Computed values

hexagonal CuS / RPBE / net magnetic moment: 0.00 μB/formula unit
Hf3HgN [Pm-3m] / r2SCAN meta-GGA / net magnetic moment: 0.26 μB/formula unit
MnCaTe₂O₈ [C2/m] / r2SCAN+SOC (remark: another spin order may be lower) / net magnetic moment: 3.0 μB/formula unit
VS₂ [P6̄m2] / r2SCAN+rVV10 (remark: the magnetic order is undecided) / net magnetic moment: 0.00 μB/formula unit
LuO(OH) [Pmn21] / HSE06 hybrid DFT / net magnetic moment: 0.00 μB/formula unit
CoTlLa₄O₈ [Cmmm] / r2SCAN meta-GGA (remark: another spin order may be lower) / net magnetic moment: 2.23 μB/formula unit
Na₃HSe [Pm3̄m] / r2SCAN+rVV10 / net magnetic moment: 0.00 μB/formula unit
TiGeMoS₄ [P321] / r2SCAN+rVV10 / net magnetic moment: 0.00 μB/formula unit